Calculated properties

Q: What does hybrid DFT (HSE06) give for Sr2CaB2Se6 (C2/m)?
A: The unit cell volume is 577.8 Å³ and the number of atoms in the cell is 22.

Task: estimate the r2SCAN+rVV10 result for Ti3V3Ir2 (R32).
Answer: unit cell volume (hexagonal axes) 343.6 Å³ and number of formula units Z 3

Q: What does MACE-MPA-0 (machine-learned potential) give for Cd6S2Se3Te (Cm)?
A: The volume of the unit cell is 718.8 Å³, the number of formula units Z is 2 and the volume per atom is 29.95 Å³.

Q: What does r2SCAN+rVV10 give for TlLaMnO4 (P4/nmm)?
A: The volume of the unit cell (Z = 2) is 198.4 Å³ and the volume per atom is 14.17 Å³.

Task: estimate the DFT (r2SCAN) result for HfRuAl (Pnma).
Answer: cell volume V (12 atoms) 200.8 Å³

Task: estimate the SevenNet-l3i5 (machine-learned potential) result for β-brass (CuZn) (Pm-3m).
Answer: cell volume V 25.93 Å³ and number of atoms in the cell 2

Q: What does HISS give for SrMgAg (P4/nmm)?
A: The volume of the conventional unit cell is 178.0 Å³ and the number of formula units Z is 2.

Q: What does r2SCAN+rVV10 give for Cu(OH)Br (P2_1/c)?
A: The unit-cell volume is 234.7 Å³ and the number of atoms in the cell is 16.

Task: estimate the MACE-MPA-0 (machine-learned potential) result for Li6CdCl8 (Fm-3m).
Answer: volume of the unit cell (60 atoms) 1145 Å³

Task: estimate the r2SCAN+rVV10 result for TeOF2 (P2_1).
Answer: cell volume 233.9 Å³, number of formula units Z 4 and volume per atom 14.62 Å³

Q: What does EAM (force field) give for Ta3W3Mo2 (Immm)?
A: The unit-cell volume (Z = 2) is 264.0 Å³.

Q: What does DFT (r2SCAN) give for Cs2Sr2(O2)3 (P6_3/m)?
A: The unit cell volume (20 atoms) is 507.2 Å³.